DFT results

According to r2SCAN meta-GGA, CoPtPd2 (space group I-4m2) has a volume of the conventional unit cell of 113.8 Å³, a number of atoms in the cell of 8 and a volume per atom of 14.23 Å³. At the DFT (PBEsol) level, KLiMgTe2 (space group Cm) shows a volume of the conventional unit cell (Z = 2) of 307.6 Å³ and a volume per atom of 30.76 Å³. At the vdW-DF2 level, YTeI (space group P4/nmm) shows a volume of the conventional unit cell of 211.3 Å³ and a number of formula units Z of 2. According to DFT (PBEsol), AgAl2O3I (space group Cm) has a volume of the conventional unit cell (14 atoms) of 219.8 Å³. At the DFT (PBEsol) level, MgTa2C (space group R-3m) shows a volume of the conventional unit cell (hexagonal axes, 12 atoms) of 185.7 Å³ and a volume per atom of 15.48 Å³. According to r²SCAN+rVV10, HfGe7Si4Se24 (space group P1) has a volume of the conventional unit cell (36 atoms) of 967.7 Å³ and a volume per atom of 26.88 Å³. According to SOGGA, Hg2SeS (space group Cm) has a volume of the conventional unit cell (16 atoms) of 429.8 Å³. At the HSE06 hybrid DFT level, Ba2Sc2O5 (space group C2/m) shows a volume of the conventional unit cell (Z = 2) of 297.8 Å³. According to r2SCAN meta-GGA, Cd2MnNbO6 (space group C2) (remark: not the ground state) has a volume of the conventional unit cell (Z = 2) of 233.3 Å³. According to DFT-LDA, omeiite (OsAs2) (space group Pnnm) has a volume of the conventional unit cell (6 atoms) of 99.80 Å³ and a volume per atom of 16.63 Å³. At the r²SCANh level, orthorhombic diantimony trisulfide shows a volume of the conventional unit cell (Z = 4) of 518.2 Å³. According to r2SCAN meta-GGA, Ti3Ta6C7Br2 (space group P3m1) has a volume of the conventional unit cell (Z = 1) of 236.7 Å³. At the r2SCAN meta-GGA level, TaFe2Ir (space group F-43m) shows a volume of the conventional unit cell (Z = 4) of 226.1 Å³. According to PET-OMat-S (machine-learned potential), HfPdMn (space group I4mm) (remark: not the ground state) has a volume of the conventional unit cell (Z = 2) of 100.1 Å³. According to PBE+U, Mn2Ag5O6 (space group P-31m) has a volume of the conventional unit cell (13 atoms) of 171.0 Å³. According to r²SCAN+rVV10, TlRuCl6 (space group C2/c) has a volume of the conventional unit cell (32 atoms) of 823.0 Å³.